{"formula": "rhombohedral AlAsSZn", "sg": "No. 160", "case": "Si_Al, at the chemical potential limit most favorable to the defect", "xc": "r²SCAN with HSE06 band edges", "formation energy (charge +1, Fermi level at VBM) [eV]": -0.70, "formation energy (charge 0, Fermi level at VBM) [eV]": 1.54, "formation energy (charge -1, Fermi level at VBM) [eV]": 3.96}
{"formula": "tetragonal CdMg6O8Zn", "sg": "No. 123", "case": "Al_Mg, Wyckoff site 1b, x = 0, y = 0, z = 0.5, growth conditions minimizing the defect formation energy", "xc": "r²SCAN with HSE06 band edges", "formation energy (charge +1, Fermi level at VBM) [eV]": -0.22, "formation energy (charge 0, Fermi level at VBM) [eV]": 2.72}
{"formula": "orthorhombic Al2Ru", "sg": "No. 70", "case": "Ge_Al, at the chemical potential limit most favorable to the defect", "xc": "r²SCAN with HSE06 band edges", "formation energy (charge +1, Fermi level at VBM) [eV]": 0.10, "formation energy (charge 0, Fermi level at VBM) [eV]": 0.68}
{"formula": "hexagonal AsCaCu", "sg": "No. 194", "case": "Co_Cu, at the chemical potential limit most favorable to the defect", "xc": "r²SCAN with HSE06 band edges", "remark": "further charges may be stable", "formation energy (charge +1, Fermi level at VBM) [eV]": 1.19, "formation energy (charge 0, Fermi level at VBM) [eV]": 0.53, "formation energy (charge -1, Fermi level at VBM) [eV]": 0.89, "formation energy (charge -2, Fermi level at VBM) [eV]": 1.58}
{"formula": "anatase TiO2", "sg": "I41/amd", "case": "interstitial C, in the growth that favours it most", "xc": "r²SCAN with HSE06 band edges", "remark": "further charges may be stable", "formation energy (charge 0, Fermi level at VBM) [eV]": 5.60}
{"formula": "wurtzite SZn", "sg": "No. 186", "case": "Cl_S, at the chemical potential limit most favorable to the defect", "xc": "r²SCAN with HSE06 band edges", "formation energy (charge +1, Fermi level at VBM) [eV]": -1.38, "formation energy (charge -1, Fermi level at VBM) [eV]": 5.10}
{"formula": "Ag2Ga2Se3S", "sg": "C2", "case": "interstitial H, in the growth that favours it most", "xc": "r²SCAN with HSE06 band edges", "formation energy (charge +1, Fermi level at VBM) [eV]": 0.53, "formation energy (charge -1, Fermi level at VBM) [eV]": 3.34}
{"formula": "trigonal AgP2S6Sc", "sg": "No. 163", "case": "O_S, at the chemical potential limit most favorable to the defect", "xc": "r²SCAN+rVV10 with HSE06 band edges", "remark": "further charges may be stable", "formation energy (charge 0, Fermi level at VBM) [eV]": 0.62, "formation energy (charge -2, Fermi level at VBM) [eV]": 6.45}
{"formula": "rhombohedral AlH6K2Li", "sg": "No. 166", "case": "Al_i, atomic chemical potentials pinned by the products of host decomposition", "xc": "r²SCAN with HSE06 band edges", "remark": "further charges may be stable", "formation energy (charge +1, Fermi level at VBM) [eV]": 1.82, "formation energy (charge 0, Fermi level at VBM) [eV]": 4.81, "formation energy (charge -1, Fermi level at VBM) [eV]": 8.13}
{"formula": "cubic GeK4Se4", "sg": "No. 218", "case": "N_Se, Wyckoff 8e, fractional coordinates (0.4, 0.4, 0.4), defect formation energy minimized over allowed chemical potentials", "xc": "r²SCAN+rVV10 with HSE06 band edges", "formation energy (charge +2, Fermi level at VBM) [eV]": 2.50, "formation energy (charge +1, Fermi level at VBM) [eV]": 2.50, "formation energy (charge 0, Fermi level at VBM) [eV]": 3.27, "formation energy (charge -1, Fermi level at VBM) [eV]": 5.16}
{"formula": "orthorhombic AlP3Sr3", "sg": "No. 64", "case": "Sr_i, at the chemical potential limit most favorable to the defect", "xc": "r²SCAN+rVV10 with HSE06 band edges", "remark": "further charges may be stable", "formation energy (charge +2, Fermi level at VBM) [eV]": 0.60, "formation energy (charge +1, Fermi level at VBM) [eV]": 2.26, "formation energy (charge 0, Fermi level at VBM) [eV]": 4.02}
{"formula": "Cu2InAlTe4", "sg": "I-4", "case": "N on Te's site, in the growth that favours it most", "xc": "r²SCAN+rVV10 with HSE06 band edges", "formation energy (charge 0, Fermi level at VBM) [eV]": 3.83, "formation energy (charge -1, Fermi level at VBM) [eV]": 3.88}
{"formula": "M'-O4TaY", "case": "Va_Ta, at the chemical potential limit most favorable to the defect", "xc": "r²SCAN with HSE06 band edges", "formation energy (charge -5, Fermi level at VBM) [eV]": 18.94}
{"formula": "AgCu2PS4", "sg": "Pmn21", "case": "Cu on Ag's site, in the growth that favours it most", "xc": "r²SCAN with HSE06 band edges", "remark": "further charges may be stable", "formation energy (charge 0, Fermi level at VBM) [eV]": 0.16}
{"formula": "KTP-type GeKO5P", "case": "Ba_K, Wyckoff site 4a, (x, y, z) = (0.11, 0.19, 0), atomic chemical potentials minimizing the defect formation energy", "xc": "r²SCAN with HSE06 band edges", "formation energy (charge +1, Fermi level at VBM) [eV]": -2.67, "formation energy (charge -1, Fermi level at VBM) [eV]": 7.20}
{"formula": "LiAsSe2", "sg": "Cc", "case": "Se vacancy, site 4a at 0.01 0.26 0.52, in the growth that favours it most", "xc": "r²SCAN with HSE06 band edges", "remark": "further charges may be stable", "formation energy (charge +2, Fermi level at VBM) [eV]": -0.18, "formation energy (charge +1, Fermi level at VBM) [eV]": 0.32, "formation energy (charge 0, Fermi level at VBM) [eV]": 1.45}